tetragonal CsCrAs (P4/nmm, no. 129) was studied in r2SCAN, where its average volume per atom equals 39.2 A^3/atom.
Within r2SCAN, CdGeO3 (R-3c) is found to have a heat of formation of -1.55 eV per atom.
Ag2F9 (P2/m) was studied in PBE, where its average volume per atom equals 17.5 A^3/atom.
InGaAsSb (R3m) was studied in PET-OMat-S (machine-learned potential), where its average volume per atom equals 30.2 A^3/atom.
hexagonal ordered MoAs0.5P0.5 (P-6m2, no. 187) was studied in r2SCAN, where its minimum optical phonon frequency ω_min at the Γ point (imaginary modes negative) equals 191.6 cm⁻¹, its ab-plane electron-phonon resistivity at 300 K equals 15.61 μΩ-cm, its e-ph resistivity at 300 K (I ∥ c) equals 10.60 μΩ-cm, its e-ph coupling constant equals 0.285 and its electron mean free path (EMFP) at 300 K equals 8.942 nm.
Within r2SCAN, monoclinic RuAsPo (P21/c, no. 14) is found to have a calculated energy band gap of 0.61 eV.
As measured, Na2C2 (I41/acd) has a density of 1.575 g/cm³ (288 K). Within r2SCAN, tetragonal Na2C2 (P42/mnm, no. 136) is found to have a D_calc of 1.56 g/cm³ and an energy relative to competing phases of 171 meV atom⁻¹.
Within r²SCANh, Sr2AlSbO6 (Fm-3m) is found to have an average volume per atom of 11.6 A^3/atom.